At the PBE level, tetragonal O3PbTi shows a unit cell volume (5 atoms) of 69.96 Å³.
According to PET-MAD-S 1.6 (machine-learned potential), BN4Zr5 (space group I4/m) has a unit cell volume of 252.5 Å³ and a number of formula units Z of 2.
According to GFN1-xTB (tight binding), MoReS8TiW (space group Pmm2) (remark: doubtful: it relaxed to a cell whose proportions differ from the given one's by over 8%) has a unit cell volume of 203.6 Å³ and a number of atoms in the cell of 12.
According to SevenNet-l3i5 (machine-learned potential), Ba2NbSe6Sn (space group P4/mmm) has a unit cell volume (10 atoms) of 299.2 Å³.
According to MACE-MPA-0 (machine-learned potential), LaMgO4Y (space group I4mm) has a volume of the unit cell (Z = 2) of 183.5 Å³.
At the r2SCAN+D3(BJ) level, C2H6Mg (space group P2_1/c) shows a unit cell volume (Z = 2) of 149.0 Å³ and a volume per atom of 8.276 Å³.
At the r2SCAN level, Na4O3Zn (space group C2/m) shows a unit cell volume (Z = 4) of 445.8 Å³.
At the r2SCAN level, Ba2Pt6BSb (space group R-3m) shows a unit cell volume (hexagonal axes) of 614.1 Å³, a number of atoms in the cell of 30 and a volume per atom of 20.47 Å³.
According to HSE06, Al2F6MoNa (space group Fm-3m) has a unit cell volume of 627.9 Å³ and a number of formula units Z of 4.
At the PBEsol level, La2NiO4 (space group I4/mmm) shows a cell volume (14 atoms) of 193.7 Å³.
According to r2SCAN, AlB2-type B2Mg (space group P6/mmm) has a volume of the conventional unit cell (Z = 1) of 28.65 Å³ and a volume per atom of 9.549 Å³.
At the r2SCAN+U+rVV10 level, Br6Cs2NbV (space group Pmm2) shows a conventional cell volume (Z = 2) of 619.0 Å³ and a volume per atom of 30.95 Å³.
At the MACE-MPA-0 (machine-learned potential) level, Al4Ir2NiRu (space group P4mm) shows a cell volume V (8 atoms) of 106.0 Å³ and a volume per atom of 13.25 Å³.
At the r2SCAN level, CLu3 (space group Immm) shows a unit cell volume of 182.2 Å³, a number of formula units Z of 2 and a volume per atom of 22.77 Å³.
According to MS-PBEl, HfRu2P2 (space group I4/mmm) has a cell volume (Z = 2) of 143.8 Å³.
At the r2SCAN+rVV10 level, Br5CsSn2 (space group I4/mcm) shows a unit cell volume (Z = 4) of 1081 Å³.
At the PBEsol level, ordered Sc0.5In0.5N (space group P-6m2) shows a unit-cell volume (4 atoms) of 55.76 Å³.
According to r2SCAN, Bi2PtZr6 (space group P-62m) has a volume of the unit cell of 205.0 Å³ and a number of atoms in the cell of 9.
At the r2SCAN level, Mn4Mo5V (space group P4/mmm) (remark: doubtful: a missing or small moment may come from starting with too little spin, or none) shows a unit cell volume of 133.4 Å³ and a number of formula units Z of 1.
According to r2SCAN, NaLaScNbO6 (space group C2/m) has a conventional cell volume (Z = 4) of 510.0 Å³.
At the r2SCAN+D3(BJ) level, HfS3SeSn (space group Cm) shows a cell volume (12 atoms) of 284.2 Å³.
According to PBEsol, Ca2O3Sc (space group Immm) has a volume of the unit cell (Z = 2) of 148.5 Å³.
At the HSE12s level, Ge3Mg2 (space group C2/m) shows a unit-cell volume of 194.3 Å³ and a number of atoms in the cell of 10.
According to r2SCAN, As3Eu4F2Li3 (space group R3m) has a unit cell volume (hexagonal axes) of 749.9 Å³ and a number of atoms in the cell of 36.
According to r2SCAN, Bi4MoWO12 (space group C2) has a unit cell volume of 504.3 Å³ and a number of formula units Z of 2.
According to PET-OMat-S (machine-learned potential), Co3VZr2 (space group R-3m) has a unit cell volume (hexagonal axes, 18 atoms) of 257.8 Å³.
At the rev-vdW-DF2 level, P3Sn4 (space group R-3m) shows a unit cell volume (hexagonal axes) of 494.6 Å³, a number of atoms in the cell of 21 and a volume per atom of 23.55 Å³.
At the r2SCAN level, H30Li6Mn5Nb4 (space group I-4) shows a unit cell volume (90 atoms) of 593.1 Å³.
According to EAM (force field), Pd3Ta (space group Pmmn) has a volume of the conventional unit cell of 126.4 Å³, a number of atoms in the cell of 8 and a volume per atom of 15.80 Å³.
At the r2SCAN level, BiFeMg14 (space group P-6m2) shows a volume of the conventional unit cell (Z = 1) of 353.3 Å³.
According to r2SCAN, B2NbRh2 (space group P3_1) has a cell volume of 169.8 Å³, a number of formula units Z of 3 and a volume per atom of 11.32 Å³.
According to BEEF-vdW, CuSbYb (space group P6_3/mmc) has a conventional cell volume (6 atoms) of 140.0 Å³ and a volume per atom of 23.34 Å³.